r2SCAN, harmonic run on Ba2PtAu (Amm2, orthorhombic) finished: top of the phonon spectrum by r2SCAN = 117 cm⁻¹, lowest phonon among the waves that double the cell (negative if imaginary) by r2SCAN = 29 cm⁻¹, ratio of the lowest phonon gap's upper edge to its lower (1 if there is no gap) by r2SCAN = 1, root-mean-square displacement of Pt along one axis at 0 K by r2SCAN = 0.04261 Å, mean force constant of Pt by r2SCAN = 33 N/m, root-mean-square displacement of Pt along one axis at 298 K by r2SCAN = 0.136 Å
r2SCAN, harmonic run on alpha-BaZn2As2 finished: top of the phonon spectrum by r2SCAN = 229 cm⁻¹, lowest frequency by r2SCAN among the waves that double the primitive cell (negative if imaginary) = 33.1 cm⁻¹, ratio of the lowest phonon gap's upper edge to its lower (1 if there is no gap) by r2SCAN = 1